Within RPA+ on r²SCAN's orbitals, Cu interstitial migration in rhombohedral lithium metatantalate (q=+2, unpaired electrons: 1) (remark: this method missed its lab check) is found to have a ΔEm for migration in the (0 0 1) plane of 1.23 eV.

AlNiSc (Pnma) was studied in r²SCAN, where its compression modulus equals 117 GPa.

A neutral Al-on-Au antisite in AlAg₇Au₃ (P3) (33-atom cell) was studied in GGA-PBEsol, where its electronic density of states near the Fermi level (within about 0.4 eV) equals 0.299 states/eV per atom.

ZnIr₂Ba (R3̄m) was studied in r²SCAN, where its reflectivity for light of wavelength 450 nm equals 41 %, its reflectivity for light of wavelength 550 nm equals 41 %, its reflectivity for light of wavelength 633 nm equals 48 % and its reflectivity for light of wavelength 650 nm equals 50 %.

a Ni₃N (0001)/NaHoS₂ (0001) stack was studied in r²SCAN+rVV10 (remark: this method failed a lab check: work of separation), where its ideal work of separation (W_sep) equals 0.456 J/m².

Within SevenNet-0 (machine-learned potential), Sc₆Mg₂BO (Fm3̄m) is found to have a longitudinal sound speed in the polycrystalline material of 6.216 km s⁻¹, a vt (polycrystal) of 2.443 km s⁻¹ and an elastic-constant Debye temperature TD of 304.7 K.

PtNiTe₃ (R3̄m) was studied in r²SCAN+rVV10, where its L* value equals 80, its CIELAB red-green coordinate a* equals -1, its CIE 1976 b* coordinate equals 3 and its C* equals 3.

Within anisotropic Eliashberg theory in r²SCAN, Bi₂La (C2/m) is found to have a Tc within anisotropic Migdal-Eliashberg theory at the r2SCAN level of 0.6 K.

Sc₈SbAs₃Te₄ (R3̄m) was studied in r²SCAN, where its main component Vzz of the EFG tensor at Sb equals 0.52 ×10²¹ V/m², its asymmetry parameter of the electric field gradient at Sb equals 0.00, its Sb NQCC (absolute value) equals 6.83 MHz, its highest nuclear quadrupole resonance frequency of antimony equals 2.05 MHz, its main component Vzz of the EFG tensor at As equals -0.46 ×10²¹ V/m² and its asymmetry parameter of the electric field gradient at As equals 0.24.

Within r²SCAN+U, TaMoO4 (Cmmm) is found to have an energy above the convex hull of 30 meV atom⁻¹, a ρ of 7.87 g/cm³ and a DFT+SOC formation energy of -2.692 eV per atom.

AlZnRhHf (F4̄3m) was studied in r²SCAN, where its distance between the nearest hafnium and rhodium atoms equals 2.72 Å, its distance between the nearest hafnium and zinc atoms equals 2.72 Å and its distance between the nearest rhodium and aluminum atoms equals 2.72 Å.

InSrBaSbO₆ (F4̄3m) was studied in r²SCAN, where its powder d_eff equals 0.16 pm/V, its maximum second-order NLO coefficient d for co-polarized fundamental and SH waves equals 0.22 pm/V, its refractive index n equals 2.011 and its Miller's ratio equals 0.006 pm/V.

Within r²SCAN, Al₅Au₂La (Immm) is found to have a worst-axis resistivity scaling figure of merit ρ0 × λ of 22.9 ×10⁻¹⁶ Ω m².

Within r²SCAN, BeZn₂MgO₄ (I4̄2m) is found to have an electron polaron coupling constant α of 1.15, an electron polaron stabilization energy of 98 meV, an electron polaron effective mass of 0.40 m_0, a Fröhlich polaron coupling constant for holes of 2.64, an E_bind of the hole polaron of 229 meV and an effective mass of the hole polaron of 3.7 m_0.

VCrMn₂Te₆ (R3) was studied in r²SCAN+rVV10, where its C15 equals -1.3 GPa.

Ag₅Si₂Te₇ (Cc) was studied in r²SCAN+rVV10, where its Ag 4d orbital occupancy per atom equals 9.9, its occupied Ag 4d band center relative to the Fermi level equals -3.91 eV, its Si 3p orbital occupancy per atom equals 2.5, its Te 5s orbital occupancy per atom equals 1.8, its occupied Te 5s band center relative to the Fermi level equals -11.19 eV and its Te 5p orbital occupancy per atom equals 4.5.

I-42d CuInSe2(110) on I-42d MgGeAs2(110) was studied in r²SCAN+rVV10 with HSE06 band edges, where its valence band offset ΔEv (positive if lower in MgGeAs₂) equals -0.0450 eV and its conduction band offset ΔEc (positive if lower in MgGeAs₂) equals -0.817 eV.

Within HSE, PuCa₃Li₂O₆ (C2/m) is found to have a calculated smallest direct gap of 3.64 eV.

Within r²SCAN, Ho5Ir2O12 (C2/m) (no spin) is found to have a mean atomic volume of 13.0 Å³/atom.

PtLa₆P₂S₃ (C2/m) was studied in r²SCAN+rVV10, where its net spin magnetisation including spin-orbit coupling equals 0.00 μB per formula unit.

tetragonal dimagnesium cobalt pentahydride was studied in HSE06+SOC, where its a-axis electrical conductivity per relaxation time σ/τ of the undoped material at 900 K equals 0.0024 ×10¹⁸ per Ω m s and its σcc/τ at zero doping and T = 900 K equals 0.0031 ×10¹⁸ per Ω m s.

WTaSi₂ (Amm2) was studied in PET-OMat-S (machine-learned potential), where its polycrystalline shear modulus in the Voigt-Reuss-Hill approximation equals 90.33 GPa, its Young's modulus (Voigt–Reuss–Hill average) equals 237.1 GPa, its Poisson's ratio (Voigt–Reuss–Hill average) equals 0.312, its longitudinal sound speed in the polycrystalline material equals 5.320 km s⁻¹, its vt (polycrystal) equals 2.779 km s⁻¹ and its elastic-constant Debye temperature TD equals 375.8 K.

Within r²SCAN+U, AmUSr₂O₆ (P2₁/c) is found to have an Am 5f orbital occupancy per atom of 6.2, an occupied Am 5f band center relative to the valence band maximum of -0.74 eV, an O 2p orbital occupancy per atom of 4.9 and an occupied O 2p band center relative to the valence band maximum of -3.79 eV.

Pt₃Sb₂S₂ (I2₁3) was studied in r²SCAN, where its ε′(633 nm) equals -2.2 and its Im(ε) at 633 nm equals 16.

Within MS2, Li7Ni2 (P-31m) (on the lattice of Li7Au2) is found to have a calculated Eg of 0.00 eV.

Within r²SCAN, Mn₄GeP (Pnma) is found to have a saturation magnetisation μ_0M_s of 0.23 T and a Fermi-level spin polarization of 27 %.

Within r²SCAN, the (001) surface of Rh5In6 (Immm) (13.6 Å film) is found to have a work function of 4.49 eV.

Conduction electrons in Mo₂Ag₆O₇ClF₃ (P3m1) was studied in HSE06+SOC, where its peak relaxation-time-normalized power factor at 300 K equals 4.0 ×10¹⁰ W/(m K² s), its peak relaxation-time-normalized power factor at 600 K equals 8.8 ×10¹⁰ W/(m K² s) and its peak relaxation-time-normalized power factor at 900 K equals 12 ×10¹⁰ W/(m K² s).

Within r²SCAN, Mg2Ag4Sn (Immm) is found to have an Ag 4d projected DOS at the Fermi level (states/eV per Ag atom) of 0.037, a Sn 5s projected DOS at the Fermi level (states/eV per Sn atom) of 0.058 and a Sn 5p projected DOS at the Fermi level (states/eV per Sn atom) of 0.58.

Within optB86b-vdW, MnCd₂I₅Cl (Cm) (remark: doubtful: it includes the strain energy of another functional's geometry) is found to have a formation energy per atom of -0.89 eV per atom.

Zn₂SeS (100) (P4̄m2) was studied in r²SCAN+rVV10, where its γ_surf equals 0.61 J/m².

Ni₃Ta₂ (P4/nmm) was studied in GGA-PBEsol, where its mean atomic volume equals 13.3 Å³/atom.